Simulation summary

## YPd2Sb2 [P4/nmm]
PET-MAD-S 1.6 (machine-learned potential) results
unit cell volume: 221.2 Å³
number of atoms in the cell: 10

## InHfS2 [R3m]
DFT-r2SCAN results
volume of the unit cell (hexagonal axes, Z = 3): 284.2 Å³

## GaHgF₄ [P1̄]
DFT-r2SCAN results
conventional cell volume (12 atoms): 184.7 Å³
volume per atom: 15.39 Å³

## Pb2AuI7 [P-1]
r2SCAN+rVV10 results
volume of the unit cell (Z = 1): 384.0 Å³

## ZrGeO4 [I41/a]
vdW-DF2 results
cell volume (24 atoms): 272.1 Å³

## AlIn₂P₂As [P3m1]
DFT-r2SCAN results
unit-cell volume: 148.4 Å³
number of atoms in the cell: 6

## InB₂ [P6/mmm]
DFT-PBEsol results
unit cell volume: 34.21 Å³
number of formula units Z: 1

## LiIn [Fd-3m]
SevenNet-l3i5 (machine-learned potential) results
unit cell volume (Z = 8): 328.8 Å³

## B2 PdCu [Pm-3m]
DFT (LDA) results
unit-cell volume (2 atoms): 25.16 Å³
volume per atom: 12.58 Å³

## PtPdIr₈ [P4/m]
DFT-r2SCAN results
unit cell volume: 143.5 Å³
number of atoms in the cell: 10

## Bi₂Ge₂As₂Se₃ [P3̄m1]
r2SCAN+D4 results
unit-cell volume (Z = 1): 241.3 Å³

## Sc8C3OSe4 [R-3m]
DFT-r2SCAN results
conventional cell volume (hexagonal axes): 769.9 Å³
number of formula units Z: 3
volume per atom: 16.04 Å³

## Ag2P2S7 [C2/m]
MACE-MPA-0 (machine-learned potential) results
volume of the unit cell (Z = 2): 524.9 Å³

## Cd₂SbI [R3̄m]
MACE-MPA-0 (machine-learned potential) results
unit cell volume (hexagonal axes): 374.6 Å³
number of formula units Z: 3
volume per atom: 31.22 Å³

## In₂PSb [C2]
PET-OMat-S+D3(BJ) (machine-learned potential) results
cell volume V: 718.4 Å³
number of formula units Z: 6

## Sr₉P₅N [Cm]
DFT-HSE06 results
conventional cell volume (30 atoms): 919.2 Å³
volume per atom: 30.64 Å³

## FeCu₃S₄ [P4̄3m]
DFT-r2SCAN results
volume of the conventional unit cell: 151.2 Å³
number of formula units Z: 1
volume per atom: 18.90 Å³

## SnCuSb₂ [I4̄2d]
BEEF-vdW results
unit-cell volume: 502.6 Å³
number of formula units Z: 4

## AlIn₂N₃ [P3̄m1]
r2SCAN+D4 results
unit cell volume: 66.38 Å³
number of formula units Z: 1

## CrMoF5 [P-1]
r2SCAN+U results
volume of the unit cell: 206.1 Å³
number of atoms in the cell: 14

## V₂Co [Fm3̄m]
TPSS results
cell volume V: 166.5 Å³
number of formula units Z: 4
volume per atom: 13.88 Å³

## Al₃Pt₂ [P6₃/mmc]
PET-OMat-S (machine-learned potential) results
cell volume V: 173.9 Å³
number of atoms in the cell: 10

## BeZn₃S₄ [I4̄2m]
DFT-r2SCAN results
unit-cell volume: 290.4 Å³
number of formula units Z: 2

## Mn3Al3SiGe2 [Amm2]
MACE-MPA-0 (machine-learned potential) results
volume of the unit cell: 454.4 Å³
number of atoms in the cell: 36
volume per atom: 12.62 Å³